First-principles data

PBEsol+DMFT run on Mn4AlFeCo2C8 (C2) finished: Sommerfeld constant = 30.08 mJ/(mol K²)
PBEsol+DMFT run on Ti4PtGa (I422) finished: Sommerfeld constant = 20.916 mJ/(mol K²)